When Sr3Au2Ge2 [C2/m] is calculated with DFT-r2SCAN, the colour CIELAB (L*) is 73, the colour CIELAB (a*) is -4, the colour CIELAB (b*) is -3 and the colour CIELAB (C*) is 5.